Calculated properties

CoNi₂Sc₄Zn (R3̄m) / DFT (r2SCAN) / mean Bader charge (Sc): 1.47 e / mean Bader charge (Co): -1.49 e / mean Bader charge (Ni): -1.60 e / mean Bader charge (Zn): -1.18 e
Cr2VS4 (Pbam) / DFT (r2SCAN) / mean Bader charge (Cr): 1.34 e / mean Bader charge (V): 1.44 e / mean Bader charge (S): -1.03 e